DFT results

r²SCAN+rVV10 run on CsGdZnPo3 (Cmcm), 155Gd Mössbauer spectrum finished: gadolinium isomer shift δIS (rel. to source in SmPd3 matrix) = 0.54 mm/s, Mössbauer quadrupole coupling of gadolinium = 2.10 mm/s, principal component of the electric field gradient at the gadolinium site = 4.76 ×10²¹ V/m², Gd-site field-gradient asymmetry parameter = 0.36
r²SCAN run on GdTi6Sn4 (R-3m), 155Gd Mössbauer spectrum finished: gadolinium isomer shift δIS (rel. to source in SmPd3 matrix) = 0.56 mm/s, Mössbauer quadrupole coupling of gadolinium = -3.12 mm/s, principal component of the electric field gradient at the gadolinium site = -7.09 ×10²¹ V/m², Gd-site field-gradient asymmetry parameter = 0.00
r²SCAN run on Na2GdF6 (P321), 155Gd Mössbauer spectrum finished: gadolinium isomer shift δIS (rel. to source in SmPd3 matrix) = 0.56 mm/s, Mössbauer quadrupole coupling of gadolinium = -1.05 mm/s, principal component of the electric field gradient at the gadolinium site = -2.39 ×10²¹ V/m², Gd-site field-gradient asymmetry parameter = 0.00